Simulation summary

| Formula | Space group | Case | Functional | Remark | Result | lab value |
|---|---|---|---|---|---|---|
| Li3GaF6 | R3 | - | r2SCAN+rVV10 | - | computed band gap 7.86 eV | - |
| LaRhGeO | P4/nmm | (100) surface, 10.3 Å film | r²SCAN | - | work function 3.55 eV | - |
| Cu2 Zr3 | I4/mmm, no. 139 | at a pressure of 4 GPa | SOGGA11 | - | volume 18.4 Å³ per atom | - |
| Cu1 Mn2 Ni1 Sb2 | R3m, no. 160 | - | r²SCAN | - | computed band gap with spin-orbit coupling 0.00 eV | - |
| Ga4 Ni3 Ru1 Y2 | P-4m2, no. 115 | - | r²SCAN | - | elastic constant (C11) 184 GPa; elastic constant (C12) 80.3 GPa; elastic constant (C13) 110 GPa; elastic constant (C33) 165 GPa; elastic constant (C44) 43.0 GPa; elastic constant (C66) 45.3 GPa | - |
| Mg2ScWO6 | P1 | - | r2SCAN+U | - | energy of formation -2.94 eV per atom | - |
| Al1 Cu4 Pt5 | P4/mmm, no. 123 | - | r²SCAN | - | resistivity times mean free path along worst axis 18.0 ×10⁻¹⁶ Ω m² | - |
| Ca1 Ga4 Pt2 Sc1 | Amm2, no. 38 | - | r²SCAN | - | permittivity at 633 nm (ε1) -0.43; permittivity at 633 nm (ε2) 19 | - |
| Hf3C2 | Fddd | - | r²SCAN | - | volume 14.9 Å³ per atom | - |
| CaAu3Sn | P4/nmm | - | r²SCAN | - | interband ε2 (0.5 eV) 57; interband ε2 (0.75 eV) 47; interband ε2 (1 eV) 47; interband ε2 (1.25 eV) 37; interband ε2 (1.5 eV) 23; interband ε2 (2 eV) 14 | - |
| MgAg4Al | Amm2 | - | r²SCAN | - | absorption of a small sphere in water (400 to 700 nm) 19 μm²/μm³; absorption of a small sphere in water (700 to 1350 nm) 2.3 μm²/μm³ | - |
| Ag1 Al4 Ca2 Ga3 | P-4m2, no. 115 | - | r²SCAN | - | states at the Fermi level 0.21 per eV per atom | - |
| Au1 In1 Se2 | I-42m, no. 121 | - | HSE | - | electronic permittivity 6.60; refractive index 2.57; birefringence 0.142; reflectance below the gap 0.193; electronic polarisability 17.2 Å³ per formula unit | - |
| Ag1 Au3 La3 | Imm2, no. 44 | - | r²SCAN | - | states at the Fermi level per eV per atom of its element (La 5d) 1.06; states at the Fermi level per eV per atom of its element (La 4f) 0.12; states at the Fermi level per eV per atom of its element (Ag 4d) 0.028; states at the Fermi level per eV per atom of its element (Au 5d) 0.043 | - |
| Au3 Ti1 Zn3 | R-3, no. 148 | - | PBEsol+DMFT | - | largest lasting moment of a d shell in the paramagnet 0.649 μB; largest instantaneous moment of a d shell 1.783 μB; mass enhancement of the quasiparticles 1.473 | - |
| ZnTiSiO5 | Cc | - | HSE | - | electronic permittivity 3.59; refractive index 1.89; birefringence 0.070; reflectance below the gap 0.095; electronic polarisability 10.4 Å³ per formula unit | - |
| Cu2 O2 Sc1 Se2 Y1 | P4mm, no. 99 | - | r²SCAN | - | mean electron mass 1.40 electron masses | - |
| KMgN3O6 | R3 | - | r²SCAN | - | mean electron mass 3.77 electron masses | - |
| Na4OI2 | I4/mmm | - | r²SCAN | - | shear modulus 14.4 GPa; Young's modulus 35.9 GPa; Poisson ratio 0.25; density 3.50 g/cm³; hydrostatic bulk modulus 23.5 GPa; universal anisotropy index 0.24 | bulk modulus 52 GPa (tetragonal) |
| Cl6 Cr1 Gd1 | C2, no. 5 | - | r2SCAN+U+rVV10 | - | volume 26.2 Å³ per atom | - |
| Ti2InGa | P4/mmm | - | r²SCAN | - | shear modulus 68.4 GPa; Young's modulus 171 GPa; Poisson ratio 0.25; density 6.77 g/cm³; hydrostatic bulk modulus 116 GPa; universal anisotropy index 0.47 | - |
| ζ-Mn2N | Pbcn | - | r²SCAN | metallic, and in good metals electrons carry most of the heat | bulk over shear modulus 1.30; longitudinal sound speed 6.05 km/s; transverse sound speed 3.73 km/s; mean sound speed 4.11 km/s; Debye temperature 549 K; minimum lattice thermal conductivity 1.5 W/(m K) | - |
| Hf2 In3 Ti1 | Cmmm, no. 65 | - | r²SCAN | - | volume 20.7 Å³ per atom | - |
| indium(II) sulfide (InS) | Pnnm, no. 58 | hole transport | HSE06 with spin–orbit coupling | - | Seebeck coefficient at 600 K (doping 1e+18 per cm³) 587 μV/K; Seebeck coefficient at 600 K (doping 1e+19 per cm³) 390 μV/K; Seebeck coefficient at 600 K (doping 1e+20 per cm³) 203 μV/K; Seebeck coefficient at 600 K (doping 1e+21 per cm³) 76 μV/K | - |